r2SCAN run on SrZrRh (space group P4/nmm, No. 129) finished: interband ε_2 at 0.5 eV = 11, interband ε_2 at 0.75 eV = 14, interband ε_2 at 1 eV = 24, interband ε_2 at 1.25 eV = 23, interband ε_2 at 1.5 eV = 19, interband ε_2 at 2 eV = 12
r2SCAN with HSE06 band edges run on AgGaGeS4 (space group I-4, No. 82), H in an interstitial position (H_i) finished: ZPL (h⁺ capture at q = -1) = 1.66 eV, lattice reorganization energy λ (h⁺ capture, initial q = -1) = 0.54 eV, average vibrational quantum for hole capture by a center of charge -1 = 36 meV, lower bound on the HR factor for hole capture at charge -1 = 15.0, classical hole capture barrier from the configuration coordinate diagram (initial charge -1) = 0.59 eV, free-to-bound emission peak (radiative hole capture, initial q = -1) = 1.12 eV